formula, symmetry, system, method, remark, result
orthorhombic Ca₄N₂S, Cmcm, electron carriers, r2SCAN with spin–orbit coupling, -, highest power factor normalised by the relaxation time at 300 K with a Seebeck coefficient of magnitude no less than 100 microvolts per K 2.5 ×10¹⁰ W/(m K² s); highest power factor normalised by the relaxation time at 600 K with a Seebeck coefficient of magnitude no less than 100 microvolts per K 6.8 ×10¹⁰ W/(m K² s)
orthorhombic Y₂TeS₂, Immm, electron carriers, r2SCAN with spin–orbit coupling, -, highest power factor normalised by the relaxation time at 300 K with a Seebeck coefficient of magnitude no less than 100 microvolts per K 13 ×10¹⁰ W/(m K² s)
IrSiS, P21/c, holes, r2SCAN with spin–orbit coupling, "The undoped crystal's own electrons and holes change the coefficient by 10 μV/K or more up to 10¹⁸ per cm³ at 900 K, and the second set's often at heavier doping and lower temperature too. Those values hang on the gap, and on giving electrons and holes the same relaxation time. r2SCAN usually makes a gap too narrow. HSE06 gives these bands a gap of 1.75 eV", peak thermoelectric power factor per relaxation time at 300 K 19 ×10¹⁰ W/(m K² s); peak thermoelectric power factor per relaxation time at 600 K 49 ×10¹⁰ W/(m K² s); peak thermoelectric power factor per relaxation time at 900 K 72 ×10¹⁰ W/(m K² s)
CaYCuTe3, P21/m, holes, HSE06 with spin–orbit coupling, -, highest power factor normalised by the relaxation time at 300 K with a Seebeck coefficient of magnitude no less than 100 microvolts per K 6.3 ×10¹⁰ W/(m K² s)
tetragonal AlNi₂Hf₂Sb, I4̄2d, hole transport, HSE06 with spin–orbit coupling, -, peak thermoelectric power factor per relaxation time at 300 K 18 ×10¹⁰ W/(m K² s); peak thermoelectric power factor per relaxation time at 600 K 42 ×10¹⁰ W/(m K² s); peak thermoelectric power factor per relaxation time at 900 K 53 ×10¹⁰ W/(m K² s)
monoclinic La₄N₂Te₂Se, C2/m, electron carriers, HSE06 with spin–orbit coupling, -, peak thermoelectric power factor per relaxation time at 300 K 11 ×10¹⁰ W/(m K² s); peak thermoelectric power factor per relaxation time at 600 K 21 ×10¹⁰ W/(m K² s); peak thermoelectric power factor per relaxation time at 900 K 27 ×10¹⁰ W/(m K² s)
triclinic Nb₂Li₆O₇, P1̄, hole transport, r2SCAN with spin–orbit coupling, "The undoped crystal's own electrons and holes change the coefficient by 10 μV/K or more up to 10¹⁹ per cm³ at 600 K and up to 10²⁰ at 900 K, and the second set's often at heavier doping and lower temperature too. Those values hang on the gap, and on giving electrons and holes the same relaxation time. r2SCAN usually makes a gap too narrow. HSE06 gives these bands a gap of 1.28 eV", peak thermoelectric power factor per relaxation time at 300 K 24 ×10¹⁰ W/(m K² s); peak thermoelectric power factor per relaxation time at 600 K 45 ×10¹⁰ W/(m K² s); peak thermoelectric power factor per relaxation time at 900 K 55 ×10¹⁰ W/(m K² s)
rhombohedral Si₅O₂₅P₆, R3̄, hole transport, r2SCAN with spin–orbit coupling, "The holes are so heavy that they may hop rather than move in bands, which the calculation assumes", peak thermoelectric power factor per relaxation time at 300 K 8.3 ×10¹⁰ W/(m K² s); peak thermoelectric power factor per relaxation time at 600 K 8.9 ×10¹⁰ W/(m K² s); peak thermoelectric power factor per relaxation time at 900 K 8.7 ×10¹⁰ W/(m K² s)